DFT results

HoIr [Pm$\bar{3}$m, No. 221] by r2SCAN (remark: 4f moments left out) → logarithmic volume derivative of the magnetic moment 5.70
PuTe [Fm-3m], (110) surface, 10.9 Å film by PBEsol+SOC → electronic density of states near the Fermi level (within about 0.2 eV) 3.539 states/eV per atom, maximum spin magnetic moment on a single atom 5.245 μ_B, largest orbital moment magnitude on any atom 2.499 μ_B
K$_{2}$CrH$_{2}$F$_{8}$ [P2$_{1}$/c, No. 14] by r2SCAN+U → upper limit of the phonon spectrum 3108 1/cm, highest Γ-point LO phonon wavenumber 3105 1/cm, first moment of the normalized phonon density of states 462 1/cm, θ$_{D}$ (from mean phonon frequency) 887 K, largest frequency gap in the phonon band structure 2048 1/cm, ZPE 86.0 meV atom⁻¹
Ba$_{2}$Sb$_{2}$S$_{5}$ [Ima2, No. 46] by r2SCAN+rVV10 → polar well depth ΔE per atom (upper bound) -40.6 meV atom⁻¹, energy difference ΔE (non-polar reference minus polar structure) 66.5 meV atom⁻¹
ZnSb2O4 [P42/mbc], N on O's site, site 8g at 0.18 0.68 0.25, in the growth that favours it most by r2SCAN with HSE06 band edges → formation energy at the VBM for charge state +3 1.43 eV, formation energy at the VBM for charge state +2 1.76 eV, formation energy at the VBM for charge state 0 2.95 eV, formation energy at the VBM for charge state -1 4.22 eV
ZrFeNiAl [F$\bar{4}$3m, No. 216] by r2SCAN → n(Zr 4d) per atom summed over filled states 3.3, E$_{F}$-referenced center of mass of the occupied Zr 4d partial DOS -2.55 eV, n(Fe 3d) per atom summed over filled states 7.0, E$_{F}$-referenced center of mass of the occupied Fe 3d partial DOS -1.50 eV, n(Ni 3d) per atom summed over filled states 8.8, E$_{F}$-referenced center of mass of the occupied Ni 3d partial DOS -2.34 eV
SrCoPoO$_{5}$ [C2/c, No. 15] by r2SCAN+U → energy above the convex hull 73 meV atom⁻¹, ρ 6.11 g/cm3, ΔE$_{f}$ with SOC -1.534 eV per atom
Ti$_{3}$TaGe$_{2}$C$_{2}$ [P3m1, No. 156] by r2SCAN → elastic constant C$_{11}$ 294 GPa, elastic constant C$_{12}$ 125 GPa, elastic constant C$_{13}$ 116 GPa, elastic constant C$_{33}$ 328 GPa, elastic constant C$_{44}$ 138 GPa, elastic constant C$_{14}$ -4.0 GPa
Ni$_{2}$RuIr$_{2}$ [C2/m, No. 12] by r2SCAN+rVV10 → ρ 15.96 g/cm3, formation energy with respect to competing phases 63 meV atom⁻¹, cohesive energy 6.31 eV per atom, DOS at the Fermi level 1.12 per eV per atom
2H-indium monoarsenide by r2SCAN+rVV10 → first moment of the normalized phonon density of states 147 1/cm, θ$_{D}$ (from mean phonon frequency) 281 K, largest frequency gap in the phonon band structure 25 1/cm, ZPE 27.3 meV atom⁻¹, c$_{V}$(298 K) 0.250 J/(g K) [measured: InAs (F-43m): Debye temperature 249 K (bulk value)]
BaSrPt$_{2}$Ge$_{6}$ [Amm2, No. 38] by HSE06 → ΔH$_{f}$ -0.68 eV per atom
zincblende cadmium(II) sulfide [F$\bar{4}$3m, No. 216], cadmium vacancy ($\mathrm{V_{Cd}}$) diffusion, ion charge: 2, path: the easiest by HSE06 on a learned potential's paths → barrier height for migration 0.92 eV
indium(II) telluride (InTe) [R3m, No. 160] by HSE06 with spin–orbit coupling → σ$_{a}$/τ (undoped, 600 K) 0.00047 ×10¹⁸ per Ω m s, σ$_{a}$/τ (undoped, 900 K) 0.017 ×10¹⁸ per Ω m s, intrinsic σ/τ along c at 600 K 0.0012 ×10¹⁸ per Ω m s, intrinsic σ/τ along c at 900 K 0.039 ×10¹⁸ per Ω m s
La$_{3}$Ga$_{3}$Cr$_{2}$O$_{12}$ [Ia$\bar{3}$d, No. 230] by HSE06 → calculated lowest direct bandgap 4.48 eV, calculated E$_{g}$ (with SOC) 4.44 eV
Bi$_{6}$HfO$_{8}$(PO$_{4}$)$_{2}$ [C2, No. 5], oxygen monovacancy, crystallographic site 2b, atomic coordinates (0, 0.76, 0.5) by r2SCAN with HSE06 band edges (remark: further charges may be stable) → transition level ε(2+/0) measured from the VBM 2.76 eV, transition level ε(2+/0) measured down from the CBM 1.36 eV
YAu4Si2 [Cmmm] by r2SCAN → minimum Si–Si interatomic distance 2.32 Å, minimum gold–silicon bond distance d$_{min}$ 2.47 Å, minimum yttrium–gold bond distance d$_{min}$ 3.19 Å